First-principles data

Q: What does r²SCAN give for La3CuSnS7 in P63?
A: The bulk modulus B is 58 GPa.

Q: What does GGA-PBEsol give for a neutral O vacancy (V_{O}) (next to 1 Sc and 1 Ti) in Ba3ScTi2O9 in #164 (simulation box of 30 atoms)?
A: The mean outward relaxation of the nearest neighbours around the defect is 0.243 Å and the max. displacement of host atoms is 0.271 Å.

Task: estimate the r2SCAN+U result for the (110) surface of SrCo(AsO4)(OH) in #19 (terminated by O over O, Sr and AsO2).
Answer: γ_surf 0.83 J/m2

Q: What does r²SCAN give for BaMgIrIn2 in #123?
A: The total DOS at the Fermi energy calculated with SOC is 0.47 per eV per atom.